Q: What does DFT (r2SCAN) give for CuAu5Bi [P4/mmm]?
A: The Bi quadrupolar coupling constant CQ (absolute value) is 94.0 MHz and the highest NQR transition frequency for Bi is 15.7 MHz.

Task: estimate the r2SCAN+rVV10 result for Cs2B2S7 [C2/c].
Answer: B quadrupolar coupling constant CQ (absolute value) 0.220 MHz and highest NQR transition frequency for B 0.126 MHz

Q: What does DFT (r2SCAN) give for Ra2CdB6O12 [R-3]?
A: The B quadrupolar coupling constant CQ (absolute value) is 2.51 MHz and the highest NQR transition frequency for B is 1.34 MHz.

Q: What does DFT (r2SCAN) give for NbRuRhAu [Pmmm]?
A: The Ru quadrupolar coupling constant CQ (absolute value) is 47.7 MHz, the highest NQR transition frequency for Ru is 13.4 MHz, the zz component of the Rh electric-field-gradient tensor in its principal axis system is 3.45 ×10²¹ V/m² and the ηQ(Rh) is 0.95.

Q: What does DFT (r2SCAN) give for CaMgPt2Ge2 [P-3m1]?
A: The Mg quadrupolar coupling constant CQ (absolute value) is 4.04 MHz, the highest NQR transition frequency for Mg is 1.21 MHz, the zz component of the Ge electric-field-gradient tensor in its principal axis system is 13.9 ×10²¹ V/m², the ηQ(Ge) is 0.00, the Ge quadrupolar coupling constant CQ (absolute value) is 66.1 MHz and the highest NQR transition frequency for Ge is 11.0 MHz.

Task: estimate the r2SCAN+U result for MgGaMoO4 [Imma].
Answer: Ga quadrupolar coupling constant CQ (absolute value) 8.30 MHz, highest NQR transition frequency for Ga 4.15 MHz, zz component of the Mo electric-field-gradient tensor in its principal axis system 4.57 ×10²¹ V/m², ηQ(Mo) 0.62, Mo quadrupolar coupling constant CQ (absolute value) 2.43 MHz and highest NQR transition frequency for Mo 0.686 MHz

Q: What does r2SCAN+rVV10 give for C21H14BrNO [P-1]?
A: The N quadrupolar coupling constant CQ (absolute value) is 3.37 MHz, the highest NQR transition frequency for N is 3.01 MHz, the zz component of the Br electric-field-gradient tensor in its principal axis system is 72.4 ×10²¹ V/m², the ηQ(Br) is 0.12, the Br quadrupolar coupling constant CQ (absolute value) is 540 MHz and the highest NQR transition frequency for Br is 271 MHz.

Task: estimate the DFT (r2SCAN) result for CaPdPt2B [P4/mmm].
Answer: Pd quadrupolar coupling constant CQ (absolute value) 116 MHz, highest NQR transition frequency for Pd 34.8 MHz, zz component of the B electric-field-gradient tensor in its principal axis system 0.80 ×10²¹ V/m², ηQ(B) 0.00, B quadrupolar coupling constant CQ (absolute value) 0.783 MHz and highest NQR transition frequency for B 0.392 MHz

Task: estimate the r2SCAN+rVV10 result for CsRbK2I4 [P2/m].
Answer: Rb quadrupolar coupling constant CQ (absolute value) 3.52 MHz and highest NQR transition frequency for Rb 1.81 MHz

Task: estimate the DFT (r2SCAN) result for LaPdSi3 [I4mm].
Answer: Pd quadrupolar coupling constant CQ (absolute value) 15.7 MHz and highest NQR transition frequency for Pd 4.71 MHz

Q: What does DFT (r2SCAN) give for CaEuNCl [R3m]?
A: The Eu quadrupolar coupling constant CQ (absolute value) is 82.2 MHz, the highest NQR transition frequency for Eu is 24.6 MHz, the zz component of the N electric-field-gradient tensor in its principal axis system is 0.96 ×10²¹ V/m², the ηQ(N) is 0.00, the N quadrupolar coupling constant CQ (absolute value) is 0.474 MHz and the highest NQR transition frequency for N is 0.356 MHz.

Q: What does DFT (r2SCAN) give for Sc2TaMn5B2 [P4/mbm]?
A: The Ta quadrupolar coupling constant CQ (absolute value) is 633 MHz, the highest NQR transition frequency for Ta is 136 MHz, the zz component of the B electric-field-gradient tensor in its principal axis system is -0.37 ×10²¹ V/m², the ηQ(B) is 0.02, the B quadrupolar coupling constant CQ (absolute value) is 0.365 MHz and the highest NQR transition frequency for B is 0.182 MHz.

Task: estimate the DFT (r2SCAN) result for CuMgScS3 [P21/m].
Answer: Mg quadrupolar coupling constant CQ (absolute value) 4.01 MHz, highest NQR transition frequency for Mg 1.13 MHz, zz component of the Sc electric-field-gradient tensor in its principal axis system 0.61 ×10²¹ V/m², ηQ(Sc) 0.07, Sc quadrupolar coupling constant CQ (absolute value) 3.24 MHz and highest NQR transition frequency for Sc 0.695 MHz

Task: estimate the DFT (r2SCAN) result for Sr2MgMoO6 [I4/m].
Answer: Mg quadrupolar coupling constant CQ (absolute value) 0.454 MHz, highest NQR transition frequency for Mg 0.136 MHz, zz component of the Mo electric-field-gradient tensor in its principal axis system 1.00 ×10²¹ V/m², ηQ(Mo) 0.00, Mo quadrupolar coupling constant CQ (absolute value) 0.534 MHz and highest NQR transition frequency for Mo 0.160 MHz

Q: What does r2SCAN+rVV10 give for K2MoO2S2 [C2/c]?
A: The Mo quadrupolar coupling constant CQ (absolute value) is 2.17 MHz, the highest NQR transition frequency for Mo is 0.578 MHz, the zz component of the O electric-field-gradient tensor in its principal axis system is -1.73 ×10²¹ V/m², the ηQ(O) is 0.04, the O quadrupolar coupling constant CQ (absolute value) is 1.07 MHz and the highest NQR transition frequency for O is 0.321 MHz.

Task: estimate the r2SCAN+rVV10 result for Cs2Ca2US6 [C2/m].
Answer: Ca quadrupolar coupling constant CQ (absolute value) 1.04 MHz, highest NQR transition frequency for Ca 0.223 MHz, zz component of the U electric-field-gradient tensor in its principal axis system 6.93 ×10²¹ V/m² and ηQ(U) 0.07

Task: estimate the r2SCAN+U result for CaMnTi8(PO4)12 [R-3].
Answer: Mn quadrupolar coupling constant CQ (absolute value) 38.0 MHz and highest NQR transition frequency for Mn 11.4 MHz

Q: What does r2SCAN+U give for NiPtCrO6 [P-31c]?
A: The Cr quadrupolar coupling constant CQ (absolute value) is 15.7 MHz, the highest NQR transition frequency for Cr is 7.83 MHz, the zz component of the O electric-field-gradient tensor in its principal axis system is 6.85 ×10²¹ V/m², the ηQ(O) is 0.21, the O quadrupolar coupling constant CQ (absolute value) is 4.24 MHz and the highest NQR transition frequency for O is 1.26 MHz.

Task: estimate the DFT (r2SCAN) result for BaVS3 [Cc].
Answer: V quadrupolar coupling constant CQ (absolute value) 11.2 MHz and highest NQR transition frequency for V 2.39 MHz

Task: estimate the r2SCAN+rVV10 result for Ba5As2OS [Cmc21].
Answer: S quadrupolar coupling constant CQ (absolute value) 0.869 MHz and highest NQR transition frequency for S 0.481 MHz

Q: What does DFT (r2SCAN) give for Ti3AsN [Cmcm]?
A: The N quadrupolar coupling constant CQ (absolute value) is 0.716 MHz and the highest NQR transition frequency for N is 0.687 MHz.

Q: What does r2SCAN+U+rVV10 give for KMnInBr4 [P21/m]?
A: The Mn quadrupolar coupling constant CQ (absolute value) is 12.1 MHz, the highest NQR transition frequency for Mn is 3.51 MHz, the zz component of the In electric-field-gradient tensor in its principal axis system is -1.70 ×10²¹ V/m², the ηQ(In) is 0.88, the In quadrupolar coupling constant CQ (absolute value) is 31.7 MHz and the highest NQR transition frequency for In is 4.94 MHz.

Task: estimate the DFT (r2SCAN) result for Ti2Au6Al [P42/mnm].
Answer: Al quadrupolar coupling constant CQ (absolute value) 3.05 MHz and highest NQR transition frequency for Al 0.890 MHz

Q: What does DFT (r2SCAN) give for CaIrZn2 [Cmcm]?
A: The Zn quadrupolar coupling constant CQ (absolute value) is 15.2 MHz and the highest NQR transition frequency for Zn is 4.54 MHz.

Task: estimate the DFT (r2SCAN) result for LiMgAuS2 [Pccm].
Answer: Mg quadrupolar coupling constant CQ (absolute value) 5.12 MHz, highest NQR transition frequency for Mg 1.47 MHz, zz component of the S electric-field-gradient tensor in its principal axis system 7.75 ×10²¹ V/m², ηQ(S) 0.38, S quadrupolar coupling constant CQ (absolute value) 13.0 MHz and highest NQR transition frequency for S 6.66 MHz

Task: estimate the DFT (r2SCAN) result for CrNi4Cu [P4/mmm].
Answer: Cu quadrupolar coupling constant CQ (absolute value) 1.71 MHz and highest NQR transition frequency for Cu 0.858 MHz

Q: What does r2SCAN+rVV10 give for GdSbO2Br2 [P4mm]?
A: The Sb quadrupolar coupling constant CQ (absolute value) is 129 MHz, the highest NQR transition frequency for Sb is 38.7 MHz, the zz component of the O electric-field-gradient tensor in its principal axis system is 5.30 ×10²¹ V/m², the ηQ(O) is 0.89, the O quadrupolar coupling constant CQ (absolute value) is 3.28 MHz and the highest NQR transition frequency for O is 0.883 MHz.

Task: estimate the DFT (r2SCAN) result for Na2SrLaF8 [I-4m2].
Answer: La quadrupolar coupling constant CQ (absolute value) 9.04 MHz, highest NQR transition frequency for La 1.94 MHz, zz component of the F electric-field-gradient tensor in its principal axis system 5.01 ×10²¹ V/m² and ηQ(F) 0.22

Q: What does DFT (r2SCAN) give for BaCu2Sn2 [C2/m]?
A: The Cu quadrupolar coupling constant CQ (absolute value) is 18.3 MHz, the highest NQR transition frequency for Cu is 9.23 MHz, the zz component of the Sn electric-field-gradient tensor in its principal axis system is -21.9 ×10²¹ V/m² and the ηQ(Sn) is 0.71.

Q: What does DFT (r2SCAN) give for Mg2Rh5Ge [Pbam]?
A: The Ge quadrupolar coupling constant CQ (absolute value) is 18.4 MHz and the highest NQR transition frequency for Ge is 3.03 MHz.

Task: estimate the r2SCAN+U+rVV10 result for Cs2CrCl5 [P4/mmm].
Answer: Cr quadrupolar coupling constant CQ (absolute value) 26.0 MHz and highest NQR transition frequency for Cr 13.0 MHz

Task: estimate the DFT (r2SCAN) result for ZrTiMn [Imma].
Answer: Ti quadrupolar coupling constant CQ (absolute value) 3.67 MHz, highest NQR transition frequency for Ti 0.768 MHz, zz component of the Mn electric-field-gradient tensor in its principal axis system -0.53 ×10²¹ V/m², ηQ(Mn) 0.23, Mn quadrupolar coupling constant CQ (absolute value) 4.26 MHz and highest NQR transition frequency for Mn 1.27 MHz